Simulation summary

[r²SCAN with HSE06 band edges] Ag2W2O7 (silver pyrotungstate) (space group P-1, triclinic), substitutional strontium on the silver site (SrAg), site 2i at 0.22 0.83 0.54, in equilibrium with the phases into which the crystal would decompose (remark: further charges may be stable): defect formation energy with EF halfway between the VBM and CBM = 1.36 eV
[DFT-HSE06] gamma-Ge3N4 (space group Fd-3m): net magnetization = 0.0 μB/atom
[DFT-r2SCAN] Sr2AlO3F (space group P4/nmm, tetragonal), at 600 K: median group velocity vg of the heat carriers in the most thermally resistive direction = 2.4 km/s, median phonon lifetime (heat-carrying modes, minimum-κ direction) = 7.2 ps
[r²SCAN+D4] GeAsSe (space group P-3m1): net magnetization = 0.0 μB/atom
[DFT-r2SCAN] La2ScZrP4 (space group P2/m): cell volume per atom = 23 Å³ per atom
[r²SCAN+rVV10] CsMgPS4 (space group P2_1/m, monoclinic): magnitude of the Mg quadrupole coupling constant = 5.91 MHz, highest Mg NQR frequency = 1.71 MHz, main component Vzz of the EFG tensor at P = -0.65 ×10²¹ V/m², phosphorus electric field gradient (EFG) asymmetry parameter = 0.00
[HSE06+BSE] KNa2POS3 (space group Cm, monoclinic), +4.5% biaxial strain in the (001) plane: lowest direct exciton binding energy = 1.235 eV, n at 589 nm including e–h interaction = 2.074
[DFT-HSE06] Li2ZnOsO6 (space group R3): calculated energy band gap = 2.0 eV
[DFT-PBEsol] NaZn4AuSc2O8 (space group R-3m, rhombohedral): calculated smallest valence-to-conduction band separation at the same k-point = 1.51 eV
[DFT-r2SCAN] Ba3Sc2Ir2O12 (space group Pn-3m, cubic): E_form = -2.4 eV per atom
[r²SCAN+rVV10] MgSc2I6 (space group C2/m): hole effective mass along the a axis = 1.7 m_0, mh* (∥ b) = 1.8 m_0
[r²SCAN+rVV10] I41/amd HfSiO4(100) on P42/mnm TiO2(110): work of separation (WoS) = 0.747 J/m^2, shortest film–substrate distance = 2.09 Å, interface dipole potential step ΔV = -0.490 eV
[r²SCAN+rVV10] orthorhombic Ni3B(010)/cubic LaSe(100) junction: work of separation (WoS) = 2.96 J/m^2, shortest film–substrate distance = 2.31 Å, contact potential = 1.99 eV
[DFT-r2SCAN] Ga2Se2S (space group Cc, monoclinic), at 600 K: lattice thermal conductivity κL = 2.9 W/m·K, phonon thermal conductivity of the isotopically pure crystal = 2.9 W/m·K, lattice thermal conductivity κL for 100 nm grains = 1.9 W/m·K, lattice heat diffusivity = 1.7 mm²/s, CV/V = 1.66 MJ/(m³ K), mode-heat-capacity-weighted average anharmonic linewidth as a percentage of frequency = 2.6
[r²SCAN+rVV10] C12H15BrN2O2 (space group P2_1/m, monoclinic): distance to the convex hull = 329 meV atom⁻¹, cohesion energy = 4.58 eV per atom, ρ = 1.80 g cm⁻³
[DFT-HSE06] ZrO2 (zirconium(IV) oxide) (space group C2/m, monoclinic), on the lattice of SnO2: calculated energy band gap = 5.7 eV [expt.: unstrained ZrO2 (phase not stated): band gap 5.8 eV]
[DFT-r2SCAN] LiCa2Ga2N2H (space group I4/mmm, tetragonal): E_form = -0.7 eV per atom
[DFT-PBEsol] B5CN4 (space group I-4, tetragonal): E_form = -0.9 eV per atom
[DFT-r2SCAN] Cu3TaTeSe2S (space group Cm, monoclinic): strongest IR peak position = 403 cm^-1, IIR of the strongest band = 126 km/mol, IR intensity summed over all modes = 256 km/mol, highest infrared-active longitudinal optical mode frequency = 410 cm^-1
[DFT-r2SCAN] Ni2PdSi2 (space group C2/m, monoclinic): interband ε2 at 3 eV = 11, interband ε2 at 5 eV = 9.6
[r²SCAN+rVV10] LaBi2O3N (space group P21/m): cell volume per atom = 18 Å³ per atom
[r²SCAN+D3(BJ)] Na2HOCl (space group P4mm, tetragonal): cell volume per atom = 15 Å³ per atom
[DFT-r2SCAN] YbPdAl (space group Pnma): magnitude of the Al quadrupole coupling constant = 4.35 MHz, highest Al NQR frequency = 1.30 MHz
[r²SCAN+SOC] Cs2Se3 (space group Cmc21) (remark: The undoped crystal's own electrons and holes change the coefficient by 10 μV/K or more up to 10¹⁹ per cm³ at 900 K, and the second set's often at heavier doping and lower temperature too. Those values, of which some even have their sign reversed, hang on the gap, and on giving electrons and holes the same relaxation time. r2SCAN usually makes a gap too narrow. HSE06 gives these bands a gap of 1.63 eV): relaxation-time-normalized electrical conductivity of the undoped crystal parallel to the a axis at 600 K = 0.0010 ×10¹⁸ per Ω m s, relaxation-time-normalized electrical conductivity of the undoped crystal parallel to the a axis at 900 K = 0.050 ×10¹⁸ per Ω m s, intrinsic σ/τ along c at 600 K = 0.00063 ×10¹⁸ per Ω m s, intrinsic σ/τ along c at 900 K = 0.030 ×10¹⁸ per Ω m s
[DFT-r2SCAN] U2V2O11 (uranyl pyrovanadate) (space group P2_1/c, monoclinic): density-of-states mass of conduction electrons = 5.0 m_0, Nc at 300 K = 2.8e+20 cm⁻³, energy separation between the two lowest conduction bands = 0.00 eV, effective hole mass = 8.2 m_0, density-of-states mass md* for holes = 11 m_0, effective DOS Nv (T = 300 K) = 9e+20 cm⁻³
[rVV10] Bi5SbS3Te6 (space group Cm, monoclinic), 2D form, 2 layers (remark: doubtful): surface electron affinity χ = 4.7 eV
[DFT-HSE06] ZrP5 (space group P2_1/m, monoclinic): calculated energy band gap = 0.0 eV
[r²SCAN+rVV10] Im-3m W(110) on Fm-3m HgF2(110) (remark: this method failed a lab check: work of separation): work of separation (WoS) = 3.59 J/m^2
[DFT-r2SCAN] Ca4Ag3Si (space group R-3m, rhombohedral): optical reflectivity R at 450 nm = 40 %, optical reflectivity R at 550 nm = 57 %, optical reflectivity R at 633 nm = 68 %, optical reflectivity R at 650 nm = 69 %
[r²SCAN with HSE06's shift] non-crystalline indium tin oxide (In0.95Sn0.05O1.525) (remark: a learned potential made the glass): refractive index at a wavelength of 633 nm = 2.162
[r²SCAN+rVV10] C18H17BrO2S (space group P-1, triclinic): average Bader charge of C = 0.02 e, average Bader charge of H = 0.05 e, average Bader charge of O = -1.25 e, average Bader charge of S = 1.40 e, average Bader charge of Br = -0.11 e
[r²SCAN+rVV10] Tl6TeI2Cl2 (space group C2/m, monoclinic): mean Tl Bader volume = 32.2 Å^3, mean Te Bader volume = 43.6 Å^3, mean I Bader volume = 46.1 Å^3, mean Cl Bader volume = 29.8 Å^3